Calculated properties

Task: estimate the r2SCAN+rVV10 with HSE06 band edges result for K$_{2}$PtS$_{2}$ (001) on top of BaHCl (001).
Answer: band offset VBM(film) − VBM(substrate) 3.67 eV and band offset CBM(film) − CBM(substrate) 1.64 eV